Calculations on Co2 Ir1 Rh1 in P4mm, tetragonal with r2SCAN meta-GGA yield an energy above hull (E_hull) of 66 meV per atom, an atomization energy per atom of 5.46 eV per atom, a density of states at the Fermi level of 1.10 per eV per atom, a Sommerfeld constant without mass enhancement of 10.40 mJ/(mol K²), a D_calc of 13.64 g/cm^3 and a formation energy per atom including spin-orbit coupling of 0.042 eV per atom.
Calculations on Ho7Co6Sn23 in P-3m1 with r2SCAN meta-GGA (remark: 4f levels left out) yield an energy above hull (E_hull) of 8 meV per atom, a density of states at the Fermi level of 0.26 per eV per atom, a Sommerfeld constant without mass enhancement of 22.3 mJ/(mol K²), a D_calc of 8.90 g/cm^3 and a formation energy per atom including spin-orbit coupling of -0.352 eV per atom.
Calculations on Au6 Pd1 Zn8 in R-3, rhombohedral with r2SCAN meta-GGA yield an energy above hull (E_hull) of 79 meV per atom, an atomization energy per atom of 2.62 eV per atom, a density of states at the Fermi level of 0.31 per eV per atom, a Sommerfeld constant without mass enhancement of 10.9 mJ/(mol K²), a D_calc of 11.57 g/cm^3 and a formation energy per atom including spin-orbit coupling of -0.210 eV per atom.
Calculations on Sr2MgAg4Al3 in P-4m2 with r2SCAN meta-GGA yield an energy above hull (E_hull) of 38 meV per atom, an atomization energy per atom of 3.00 eV per atom, a density of states at the Fermi level of 0.56 per eV per atom, a Sommerfeld constant without mass enhancement of 13.2 mJ/(mol K²) and a D_calc of 5.21 g/cm^3.
With r2SCAN meta-GGA, we obtain for Ce1 Ge1 Ti1 in I4/mmm, tetragonal an energy above hull (E_hull) of 0.0 meV per atom, an atomization energy per atom of 4.90 eV per atom, a density of states at the Fermi level of 0.45 per eV per atom, a Sommerfeld constant without mass enhancement of 3.21 mJ/(mol K²) and a D_calc of 6.30 g/cm^3. In the lab, Ce1 Ge1 Ti1 (tetragonal, P4/nmm) shows a Sommerfeld coefficient of 270 mJ/(mol K²) (heavy-fermion, low-temperature constant C/T, specific heat).
With r2SCAN meta-GGA, we obtain for Al2 Co1 Si2 in C2/m, monoclinic an energy above hull (E_hull) of 75 meV per atom, an atomization energy per atom of 4.46 eV per atom, a density of states at the Fermi level of 0.26 per eV per atom, a Sommerfeld constant without mass enhancement of 3.10 mJ/(mol K²) and a D_calc of 4.03 g/cm^3.
Calculations on Nb1 Rh2 Si1 in P4/mmm, tetragonal with r2SCAN meta-GGA yield an energy above hull (E_hull) of 90 meV per atom, an atomization energy per atom of 6.23 eV per atom, a density of states at the Fermi level of 0.40 per eV per atom, a Sommerfeld constant without mass enhancement of 3.80 mJ/(mol K²) and a D_calc of 9.67 g/cm^3.
With r2SCAN+rVV10, we obtain for Na4Ce3MnSe8 in R-3m an energy above hull (E_hull) of 14 meV per atom, an atomization energy per atom of 4.37 eV per atom, a density of states at the Fermi level of 0.88 per eV per atom, a Sommerfeld constant without mass enhancement of 33.1 mJ/(mol K²) and a D_calc of 4.83 g/cm^3.
Calculations on In2SnGeP4 in Fmm2 with r2SCAN meta-GGA yield an energy above hull (E_hull) of 108 meV per atom, an atomization energy per atom of 3.29 eV per atom, a density of states at the Fermi level of 0.09 per eV per atom, a Sommerfeld constant without mass enhancement of 1.60 mJ/(mol K²), a D_calc of 4.69 g/cm^3 and a formation energy per atom including spin-orbit coupling of -0.099 eV per atom.
With r2SCAN meta-GGA, we obtain for La1 Ni1 Rh1 Sn2 in P4/nmm, tetragonal an energy above hull (E_hull) of 36 meV per atom, an atomization energy per atom of 4.79 eV per atom, a density of states at the Fermi level of 0.68 per eV per atom, a Sommerfeld constant without mass enhancement of 8.00 mJ/(mol K²), a D_calc of 8.41 g/cm^3 and a formation energy per atom including spin-orbit coupling of -0.676 eV per atom.
Calculations on Ag1 Cu2 Se4 Sn1 in I-42m, tetragonal with r2SCAN meta-GGA yield an energy above hull (E_hull) of 10 meV per atom, an atomization energy per atom of 3.31 eV per atom, a density of states at the Fermi level of 0.58 per eV per atom, a Sommerfeld constant without mass enhancement of 10.96 mJ/(mol K²), a D_calc of 5.82 g/cm^3 and a formation energy per atom including spin-orbit coupling of -0.301 eV per atom.
Calculations on Al1 La2 Pt4 Si3 in P-4m2, tetragonal with r2SCAN meta-GGA yield an energy above hull (E_hull) of 0.0 meV per atom, an atomization energy per atom of 6.02 eV per atom, a density of states at the Fermi level of 0.49 per eV per atom, a Sommerfeld constant without mass enhancement of 11.6 mJ/(mol K²), a D_calc of 10.47 g/cm^3 and a formation energy per atom including spin-orbit coupling of -1.192 eV per atom.
With r2SCAN meta-GGA, we obtain for Ru1 Y6 Zn5 in Cmmm, orthorhombic an energy above hull (E_hull) of 0.0 meV per atom, an atomization energy per atom of 3.60 eV per atom, a density of states at the Fermi level of 0.59 per eV per atom, a Sommerfeld constant without mass enhancement of 16.8 mJ/(mol K²) and a D_calc of 6.04 g/cm^3.
Calculations on C3 Ge3 Sc4 Ti2 in C2/c, monoclinic with r2SCAN meta-GGA yield an energy above hull (E_hull) of 46 meV per atom, an atomization energy per atom of 5.84 eV per atom, a density of states at the Fermi level of 0.41 per eV per atom, a Sommerfeld constant without mass enhancement of 11.6 mJ/(mol K²) and a D_calc of 4.77 g/cm^3.
Calculations on Sc6Cu2Zn in Immm with r2SCAN meta-GGA yield an energy above hull (E_hull) of 40 meV per atom, an atomization energy per atom of 3.91 eV per atom, a density of states at the Fermi level of 0.76 per eV per atom, a Sommerfeld constant without mass enhancement of 16.20 mJ/(mol K²) and a D_calc of 4.22 g/cm^3.
Calculations on Al1 Ir2 Zr1 in P4/mmm, tetragonal with r2SCAN meta-GGA yield an energy above hull (E_hull) of 39 meV per atom, an atomization energy per atom of 6.86 eV per atom, a density of states at the Fermi level of 0.39 per eV per atom, a Sommerfeld constant without mass enhancement of 3.72 mJ/(mol K²), a D_calc of 13.45 g/cm^3 and a formation energy per atom including spin-orbit coupling of -0.957 eV per atom.
Calculations on Br9 Cu2 K3 Pd1 in P-3m1, trigonal with r2SCAN+rVV10 yield an energy above hull (E_hull) of 16 meV per atom, an atomization energy per atom of 2.95 eV per atom, a density of states at the Fermi level of 0.26 per eV per atom, a Sommerfeld constant without mass enhancement of 9.3 mJ/(mol K²) and a D_calc of 4.46 g/cm^3.
With r2SCAN meta-GGA, we obtain for Pd2 Pt1 Sc3 in P-3m1, trigonal an energy above hull (E_hull) of 0.0 meV per atom, an atomization energy per atom of 5.39 eV per atom, a density of states at the Fermi level of 0.61 per eV per atom, a Sommerfeld constant without mass enhancement of 8.58 mJ/(mol K²), a D_calc of 8.44 g/cm^3 and a formation energy per atom including spin-orbit coupling of -1.052 eV per atom.
Calculations on V7 W1 in R-3m, rhombohedral with r2SCAN meta-GGA yield an energy above hull (E_hull) of 9 meV per atom, an atomization energy per atom of 5.11 eV per atom, a density of states at the Fermi level of 1.18 per eV per atom, a Sommerfeld constant without mass enhancement of 22.32 mJ/(mol K²), a D_calc of 8.19 g/cm^3 and a formation energy per atom including spin-orbit coupling of -0.018 eV per atom.
Calculations on B6 Ni20 Sn3 in Fm-3m, cubic with r2SCAN meta-GGA yield an energy above hull (E_hull) of 11 meV per atom, an atomization energy per atom of 5.08 eV per atom, a density of states at the Fermi level of 0.65 per eV per atom, a Sommerfeld constant without mass enhancement of 44.7 mJ/(mol K²), a D_calc of 8.95 g/cm^3 and a formation energy per atom including spin-orbit coupling of -0.251 eV per atom.
With r2SCAN meta-GGA, we obtain for MoNi15Al4 in P4/mmm an energy above hull (E_hull) of 1 meV per atom, an atomization energy per atom of 4.84 eV per atom, a density of states at the Fermi level of 0.48 per eV per atom, a Sommerfeld constant without mass enhancement of 22.6 mJ/(mol K²) and a D_calc of 8.13 g/cm^3.
With r2SCAN meta-GGA, we obtain for Ca2CoRu3Si4 in P-4m2 an energy above hull (E_hull) of 19 meV per atom, an atomization energy per atom of 5.35 eV per atom, a density of states at the Fermi level of 0.51 per eV per atom, a Sommerfeld constant without mass enhancement of 12.1 mJ/(mol K²) and a D_calc of 5.61 g/cm^3.
With r2SCAN meta-GGA, we obtain for Ag2 Pd2 Zn1 in I4/mmm, tetragonal an energy above hull (E_hull) of 0.0 meV per atom, an atomization energy per atom of 3.40 eV per atom, a density of states at the Fermi level of 0.24 per eV per atom, a Sommerfeld constant without mass enhancement of 2.85 mJ/(mol K²) and a D_calc of 10.63 g/cm^3.
Calculations on Mg3 Rh2 Zr1 in Amm2, orthorhombic with r2SCAN meta-GGA yield an energy above hull (E_hull) of 100 meV per atom, an atomization energy per atom of 4.08 eV per atom, a density of states at the Fermi level of 0.36 per eV per atom, a Sommerfeld constant without mass enhancement of 5.16 mJ/(mol K²) and a D_calc of 5.70 g/cm^3.
Calculations on Ir5 Nb1 Ti6 in Immm, orthorhombic with r2SCAN meta-GGA yield an energy above hull (E_hull) of 0.0 meV per atom, an atomization energy per atom of 6.71 eV per atom, a density of states at the Fermi level of 0.45 per eV per atom, a Sommerfeld constant without mass enhancement of 12.8 mJ/(mol K²), a D_calc of 12.32 g/cm^3 and a formation energy per atom including spin-orbit coupling of -0.861 eV per atom.
Calculations on Ag1 Pd2 Zn9 in P4/mmm, tetragonal with r2SCAN meta-GGA yield an energy above hull (E_hull) of 33 meV per atom, an atomization energy per atom of 2.26 eV per atom, a density of states at the Fermi level of 0.28 per eV per atom, a Sommerfeld constant without mass enhancement of 8.0 mJ/(mol K²) and a D_calc of 8.88 g/cm^3.
Calculations on La8Sn5S in I-4 with r2SCAN meta-GGA yield an energy above hull (E_hull) of 81 meV per atom, an atomization energy per atom of 4.68 eV per atom, a density of states at the Fermi level of 0.65 per eV per atom, a Sommerfeld constant without mass enhancement of 21.6 mJ/(mol K²), a D_calc of 6.31 g/cm^3 and a formation energy per atom including spin-orbit coupling of -1.062 eV per atom.
With r2SCAN meta-GGA, we obtain for B1 C3 Y3 in Cmcm, orthorhombic an energy above hull (E_hull) of 0.0 meV per atom, an atomization energy per atom of 6.50 eV per atom, a density of states at the Fermi level of 0.09 per eV per atom, a Sommerfeld constant without mass enhancement of 1.54 mJ/(mol K²) and a D_calc of 4.91 g/cm^3.
With r2SCAN meta-GGA, we obtain for Ca1 Rh1 Sr3 in C2/m, monoclinic an energy above hull (E_hull) of 28 meV per atom, an atomization energy per atom of 2.76 eV per atom, a density of states at the Fermi level of 0.58 per eV per atom, a Sommerfeld constant without mass enhancement of 6.80 mJ/(mol K²) and a D_calc of 3.36 g/cm^3.
Calculations on Au1 Ge3 Sr3 in C2/m, monoclinic with r2SCAN meta-GGA yield an energy above hull (E_hull) of 0.0 meV per atom, an atomization energy per atom of 3.66 eV per atom, a density of states at the Fermi level of 0.30 per eV per atom, a Sommerfeld constant without mass enhancement of 4.97 mJ/(mol K²), a D_calc of 5.91 g/cm^3 and a formation energy per atom including spin-orbit coupling of -0.747 eV per atom.
Calculations on Ag6 Al4 Sr1 in P-6m2, hexagonal with r2SCAN meta-GGA yield an energy above hull (E_hull) of 60 meV per atom, an atomization energy per atom of 3.17 eV per atom, a density of states at the Fermi level of 0.37 per eV per atom, a Sommerfeld constant without mass enhancement of 9.6 mJ/(mol K²) and a D_calc of 6.68 g/cm^3.
With r2SCAN meta-GGA, we obtain for Ba4 Cu1 Rh3 in Pmm2, orthorhombic an energy above hull (E_hull) of 29 meV per atom, an atomization energy per atom of 3.73 eV per atom, a density of states at the Fermi level of 0.57 per eV per atom, a Sommerfeld constant without mass enhancement of 10.72 mJ/(mol K²) and a D_calc of 6.33 g/cm^3.